Simulation summary

Crystal; Symmetry; Case; Functional; Remark; Result
Ca₂Ta₂O₇; C2/m; titanium incorporated on the tantalum sublattice; r2SCAN with HSE06 band edges; further charges may be stable; "ZPL energy for electron capture by the 0 charge state 4.95 eV; lattice relaxation energy for electron capture by the 0 charge state 1.03 eV; average phonon energy ⟨ħω⟩ for electron trapping at a defect of charge 0 65 meV; Huang–Rhys factor (lower bound) for electron capture in the 0 charge state 15.9; classical electron capture barrier ΔE_b (initial charge 0) 3.76 eV; emission peak energy for radiative electron capture in charge state 0 3.93 eV"
AgCuAl₂Te₄; I4̄; fluorine incorporated on the tellurium sublattice; r2SCAN+rVV10 with HSE06 band edges; -; "ZPL energy for electron capture by the 0 charge state 1.22 eV; lattice relaxation energy for electron capture by the 0 charge state 1.11 eV"
wurtzite BeSe; -; bromine incorporated on the selenium sublattice; r2SCAN with HSE06 band edges; -; "ZPL position for hole capture by a center of charge -1 2.68 eV; lattice relaxation energy for hole capture by the -1 charge state 1.01 eV; avg. phonon energy (h⁺ capture at q = -1) 54 meV; crossing-point barrier for nonradiative multiphonon hole capture by the center in charge state -1 0.68 eV; peak emission energy E_em for hole capture at charge -1 (if radiative) 1.66 eV; photoluminescence linewidth at 300 K for recombination of a valence-band hole with the defect in charge state -1 0.62 eV"
monoclinic HfO₂; P2₁/c; bromine incorporated on the oxygen sublattice, Wyck. 4e, frac. coords [0.43, 0.17, 0.66]; r2SCAN with HSE06 band edges; -; "ZPL position for hole capture by a center of charge 0 4.96 eV; lattice relaxation energy for hole capture by the 0 charge state 0.81 eV; avg. phonon energy (h⁺ capture at q = 0) 64 meV; lower-bound Huang-Rhys factor for capture of a hole by the defect with charge 0 12.7; crossing-point barrier for nonradiative multiphonon hole capture by the center in charge state 0 5.33 eV; peak emission energy E_em for hole capture at charge 0 (if radiative) 4.15 eV"